First-principles data

formula; space group; system; theory; directionally averaged lattice contribution to the thermal conductivity at 300 K (MLFF + BTE) [W/mK]; highest principal lattice thermal conductivity at 300 K from the Peierls–Boltzmann equation with a machine-learned force field [W/mK]; lowest principal lattice thermal conductivity (LTC) at 300 K from a phonon BTE calculation with a machine learning potential (MLP) [W/mK]; highest-to-lowest directional ratio of lattice thermal conductivity κ_l at 300 K obtained by solving the BTE with a machine learning potential (MLP); mean lattice contribution to the thermal conductivity at 300 K with all elements monoisotopic (Boltzmann equation, machine-learnt potential) [W/mK]; MLIP-predicted mean relative line width of the phonon modes at 300 K from the Peierls-Boltzmann equation [%]; experiment
CsYCdTe3; Cmcm; temperature: 300; Boltzmann equation in PET-MAD, on a structure that the potential relaxed and DFT didn't; 0.80; 1.15; 0.32; 3.62; 0.80; 2.80; -
Cu2V2O7; C2/c; temperature: 300; Boltzmann equation in PET-OMat, on a structure that the potential relaxed and DFT didn't; 1.59; 2.10; 0.91; 2.31; 1.60; 5.90; -
NaAg3NiPdO6; R3c; temperature: 300; Boltzmann equation in PET-MAD, on a structure that the potential relaxed and DFT didn't; 7.89; 9.34; 7.17; 1.30; 8.04; 1.30; -
yttria; R-3c; temperature: 300; Boltzmann equation in PET-MAD, on a structure that the potential relaxed and DFT didn't; 13.83; 13.90; 13.69; 1.01; 13.83; 1.58; Y2O3 (Ia-3): thermal conductivity 13.5 W/(m K) (approximate value)
ZrCl2; P63/mmc; temperature: 300; Boltzmann equation in PET-MAD, on a structure that the potential relaxed and DFT didn't; 23.18; 34.30; 0.93; 36.84; 25.49; 0.60; -
ScAuSi; F-43m; temperature: 300; Boltzmann equation in PET-MAD, on a structure that the potential relaxed and DFT didn't; 11.99; 11.99; 11.99; 1.00; 12.04; 0.85; -
BaGaSiH; P3m1; temperature: 300; Boltzmann equation in PET-MAD, on a structure that the potential relaxed and DFT didn't; 8.82; 9.55; 7.37; 1.30; 8.96; 1.00; -
manganese aluminate; Fd-3m; temperature: 300; Boltzmann equation in PET-OMat, on a structure that the potential relaxed and DFT didn't; 13.06; 13.06; 13.06; 1.00; 13.06; 1.60; -